DFT results

tetragonal AlInGa2As4 in #111
functional: MS2
remark: doubtful: it includes the strain energy of another functional's geometry
mixing enthalpy with respect to P-43m AlGa3As4 and P-43m AlIn3As4: 11.76 meV/atom